Calculated properties

crystal & space group & functional & result \\
\hline
Ag1 Cu1 Mg1 Se4 Si1 & I-4 & DFT-PBEsol & conventional cell volume 367.8 Å³; number of atoms in the cell 16 \\
Re1 S1 Se1 & R3m & r²SCAN+D3(BJ) & conventional cell volume (hexagonal axes, 9 atoms) 167.9 Å³ \\
Na3 O12 Os4 & R-3m & DFT-r2SCAN & conventional cell volume (hexagonal axes) 779.8 Å³; number of atoms in the cell 57; volume per atom 13.68 Å³ \\
Cu3Au-type ScPt$_{3}$ & - & DFT-PBE & conventional cell volume 64.30 Å³; number of atoms in the cell 4 \\
Ta4Nb4Cr12Co3Ni & C2/m & DFT-PBEsol & conventional cell volume 630.7 Å³; number of atoms in the cell 48 \\
Eu1 Sc1 Zn4 & Pmmm & DFT-r2SCAN & conventional cell volume (Z = 1) 115.4 Å³ \\
K1 S4 Si1 Y1 & P2$_{1}$ & MACE-MPA-0 (machine-learned potential) & conventional cell volume 360.4 Å³; number of formula units Z 2 \\
Ag1 Au2 Ca3 In3 & P-62m & PET-OMat-S (machine-learned potential) & conventional cell volume 220.9 Å³; number of atoms in the cell 9 \\